Simulation summary

compound; symmetry; theory; remark; magnetic moment [μB/formula unit]
Fe4Ga3Ge; P4/mmm; PBEsol+SOC; another spin order may be lower; 1.60
Ti2Co2In; Immm; r2SCAN; -; 0.00
Mn2CoInN; P4/mmm; PBEsol; other calculations of this phase find no net moment; 3.34
Mo3Co2C; P4132; r2SCAN; the magnetic order is undecided; 3.2
Fe4SiP3; Pm; r2SCAN; -; 0.00
Rh2In3Sb; I-4m2; r2SCAN; -; 0.00
EuSnO2Cl2; P4mm; PBE; another spin order may be lower; 6.50
Fe12GaGe3; Imm2; r2SCAN; another spin order may be lower; 29.00
stranskiite (CuZn2As2O8); -; PBEsol; other calculations of this phase find no net moment; 1.00
B2 TiCo; Pm-3m; BLYP; -; 0.89
Tl2La2Ti3O10; C2/m; r2SCAN; -; 0.00
TiCo4In; F-43m; r2SCAN; -; 6.22
Pd2Pt3Ni2; Fmm2; r2SCAN; another spin order may be lower; 3.24
ScSnO2; R-3m; r2SCAN; -; 0.00
Mn2Rh2CoIrSi2; P-4m2; HSE06; another spin order may be lower; 10.04
RbVBrCl4; C2/m; r2SCAN+U+rVV10; -; 1.00